First-principles data

We ran r2SCAN meta-GGA on CsRb6KO in P1 and found that its (ρλ)_max (worst transport axis) is 42.6 ×10⁻¹⁶ Ω m².
We ran r2SCAN meta-GGA on LaYMn$_{2}$Si$_{2}$ in P4mm, tetragonal and found that its (ρλ)_max (worst transport axis) is 69.4 ×10⁻¹⁶ Ω m².
When La2Ni4ZnSb3 in P-4m2 is calculated with r2SCAN meta-GGA, the (ρλ)_max (worst transport axis) is 32.3 ×10⁻¹⁶ Ω m².
When Y$_{2}$CrPt$_{4}$Ge$_{3}$ in P$\bar{4}$m2, tetragonal is calculated with r2SCAN meta-GGA, the (ρλ)_max (worst transport axis) is 48.0 ×10⁻¹⁶ Ω m².
When SrRuIn$_{4}$ in Pmma, orthorhombic is calculated with r2SCAN meta-GGA, the (ρλ)_max (worst transport axis) is 33.8 ×10⁻¹⁶ Ω m².
When Pt$_{3}$Ag$_{2}$ in I4/mmm, tetragonal is calculated with r2SCAN meta-GGA, the (ρλ)_max (worst transport axis) is 17.4 ×10⁻¹⁶ Ω m².
We ran r2SCAN meta-GGA on Sc$_{4}$Pd$_{9}$Al$_{24}$ in P$\bar{1}$, triclinic and found that its (ρλ)_max (worst transport axis) is 51.8 ×10⁻¹⁶ Ω m².
When Ca$_{2}$AuGa$_{3}$ in Fmmm, orthorhombic is calculated with r2SCAN meta-GGA, the (ρλ)_max (worst transport axis) is 22.2 ×10⁻¹⁶ Ω m².